Calculated properties

PBEsol+SOC run on CaFeTeO6 (space group P312, trigonal), ++− spin pattern (remark: doubtful) finished: energy relative to the parallel start = 4.311 meV per Fe atom